{"compound": "V₄Si₄O₁₃", "space_group": "P1̄", "method": "HSE06", "theoretical least direct gap [eV]": 1.15}
{"compound": "AlSiCN", "space_group": "Pmc2₁", "method": "HSE06", "theoretical least direct gap [eV]": 4.36}
{"compound": "CsRbC₂O₄", "space_group": "P2₁/c", "method": "HSE06", "theoretical least direct gap [eV]": 6.00, "theoretical band gap with spin-orbit coupling [eV]": 5.95}
{"compound": "CuInV₄S₈", "space_group": "I4̄m2", "method": "HSE06", "theoretical least direct gap [eV]": 1.62}
{"compound": "CuHfO₃", "space_group": "P1̄", "method": "r2SCAN", "theoretical least direct gap [eV]": 0.69}
{"compound": "Cu₂MnSiTe₄", "space_group": "I4̄2m", "method": "HSE06", "theoretical least direct gap [eV]": 1.52, "theoretical band gap with spin-orbit coupling [eV]": 1.34}
{"compound": "Ce2PbAt2", "space_group": "P-3m1", "method": "HSE06", "theoretical least direct gap [eV]": 0.48}